Simulation summary

Compound  Space group  Theory  Intrinsic conductivity normalised by the relaxation time τ at 600 K [×10¹⁸ per Ω m s]  Intrinsic conductivity normalised by the relaxation time τ at 900 K [×10¹⁸ per Ω m s]
Ba2CaGa2P4  #12  HSE06 + spin-orbit coupling  0.0029  0.083